First-principles data

* DyFe2B2 (space group I4/mmm): r²SCAN nearest neighbours (Fe–B) 2.09 Å, nearest neighbours (Dy–B) 2.76 Å
* NbAu₂ (space group I4/mmm, no. 139): PBEsol+DMFT largest lasting moment of a d shell in the paramagnet 0.159 μB, largest instantaneous moment of a d shell 1.767 μB, mass enhancement of the quasiparticles 1.099
* film of Fm3̄m NaCl(110) on Pnnm InS(101), fit 4: r²SCAN+rVV10 work of separation 0.352 J/m², shortest distance across 2.70 Å, interface dipole -0.557 eV
* (100) Sc₂Pt₃Si₂ surface (space group Pbam, no. 55), Pt termination above Sc: r²SCAN work function 4.0 eV
* ScZn₂Ga (space group Cm, no. 8): r²SCAN volume 17 Å³ per atom
* magnesium hexafluoroantimonate (MgSb₂F₁₂) (space group P1̄, no. 2), at 300 K: r²SCAN+rVV10 frequency below which heat is carried (50%) 46 cm-1, frequency below which heat is carried (90%) 225 cm-1
* Bi₃AsTe₆ (space group R3m, no. 160): r²SCAN+rVV10 density 7.33 g/cm³, energy above competing phases 23 meV/atom, cohesive energy 2.75 eV/atom
* WMnCo₂ (space group P4/mmm, no. 123): r²SCAN net moment 1.7 μB per atom